[r2SCAN+U] trigonal Fr2PuF6 (P-3m1): volume of the conventional unit cell (Z = 1) = 196.8 Å³, volume per atom = 21.87 Å³
[PET-OMAD-S (machine-learned potential)] monoclinic Sc2In3AlN6 (C2/m): volume of the conventional unit cell (Z = 2) = 274.0 Å³